DFT results

When a sheet of MoSSe (P-3m1) (2 layers) is calculated with MACE-MPA-0+D3(BJ) (machine-learned potential), the cleavage energy is 0.51 J/m2.

When Cs2KAlAs2 (Ibam) is calculated with HSE06, the calculated E<sub>g</sub> is 1.57 eV.

When WTeO6 (P312) is calculated with r2SCAN, the static k value is 26.8.

We ran PBEsol on nickel monoaluminide (P-6m2, hexagonal) (with the lattice vectors of AgAl) and found that its lowest optical phonon frequency at Γ (imaginary shown as negative) is 120.2 cm-1.

We ran r2SCAN on AcGePd (P-6m2, hexagonal) and found that its net spin moment is 0.00 Bohr magnetons per atom.

When CdO<sub>3</sub>P (R-3, rhombohedral) is calculated with r2SCAN+rVV10, the average volume per atom is 13.1 Å^3/atom.

When rock salt calcium sulphide (+2.4% strain along the [001] axis, no transverse cell relaxation) is calculated with PBE+D3(BJ), the directionally averaged hole effective mass (harmonic mean) is 0.497 m0, the strain energy is 5.226 meV atom⁻¹ and the tension-positive uniaxial stress is 2.972 GPa.

When Mn<sub>2</sub>MoO<sub>4</sub> (C2/m, monoclinic) is calculated with r2SCAN+U, the max. atomic moment is 4.27 Bohr magnetons, the saturation magnetisation μ_0M_s is 0.27 T and the energy of the lowest non-ferromagnetic order relative to the ferromagnetic state is -45 meV per magnetic atom.

When IrBe2 (I4/mmm) is calculated with phonons alone in PBEsol, at 300 K, the electron MFP at 300 K is 12.4 nm.

When rock salt calcium selenide (Fm-3m, cubic) is calculated with LDA, the Hill-averaged Poisson ratio is 0.230, the longitudinal sound speed in the polycrystalline material is 5.151 km/s, the shear sound speed (polycrystalline) is 3.050 km/s and the Debye temperature from elastic constants is 347.3 K.

We ran r2SCANh on Lu<sub>2</sub>O<sub>5</sub>PbZn (Imm2, orthorhombic) and found that its E<sub>f</sub> is -2.72 eV/atom.

We ran r2SCAN on SnSi5Ge5C (Pm) and found that its E<sub>f</sub> is 0.21 eV/atom.

We ran PBE on a (210)-oriented surface of B2 cobalt aluminide (Pm-3m, cubic) (ISPIN = 1) and found that its surface energy is 2.52 J/m2.

When GdNaO<sub>2</sub> (I4<sub>1</sub>/amd, tetragonal) is calculated with PBE, the crystal density is 6.06 g/cm3, the E<sub>compound</sub> − E<sub>competing</sub> phases is -104 meV atom⁻¹ and the atomization energy per atom is 5.47 eV/atom.

When GeO<sub>4</sub>Ti (P2<sub>1</sub>/c, monoclinic) is calculated with r2SCAN, the high-frequency dielectric constant ε<sub>∞</sub> is 5.56, the lowest optical phonon frequency ω<sub>opt</sub>(Γ) is 67 cm-1, the highest Γ-point phonon frequency including LO–TO splitting is 822 cm-1 and the mean infrared-active phonon frequency is 74 cm-1.

When marcasite-type osmium diantimonide is calculated with B3PW91, the calculated E<sub>g</sub> is 1.32 eV. Experiment gives it a band gap of 0.2 eV.